Computed values

## cesium terbium dysprosium sulfide (Cs3Tb2DyS6) [C2/m, monoclinic]
r2SCAN+rVV10 results
distance to the next valence band: 0.00 eV

## potassium thallium lanthanum sulfide (K4TlLa3S8) [R-3m, rhombohedral]
r2SCAN+rVV10 results
distance to the next valence band: 0.00 eV

## Rb2Y2TeSe3 [P3m1, trigonal]
r2SCAN+rVV10 results
distance to the next valence band: 0.00 eV

## rubidium yttrium titanium sulfide (RbYTiS4) [P21/m, monoclinic]
r2SCAN+rVV10 results
distance to the next valence band: 0.12 eV

## Ca2ZrTiN4 [P2/m]
r²SCAN results
distance to the next valence band: 0.01 eV

## rubidium mercury cadmium bromide (Rb2HgCdBr6) [C2/m, monoclinic]
r2SCAN+rVV10 results
distance to the next valence band: 0.15 eV

## cesium aluminum oxide (Cs3AlO3) [P21/c, monoclinic]
r²SCAN results
distance to the next valence band: 0.00 eV

## lithium terbium scandium selenide (Li3TbSc2Se6) [C2/m, monoclinic]
r²SCAN results
distance to the next valence band: 0.00 eV

## potassium copper arsenide (K3Cu3As2) [R-3m, rhombohedral]
r²SCAN results
distance to the next valence band: 0.00 eV

## C19H14N4OS [P-1, triclinic]
r2SCAN+rVV10 results
distance to the next valence band: 0.01 eV

## SrTeO4 [Pbcn, orthorhombic]
r²SCAN results
distance to the next valence band: 0.00 eV

## LiTlP2O7 [P21, monoclinic]
r²SCAN results
distance to the next valence band: 0.00 eV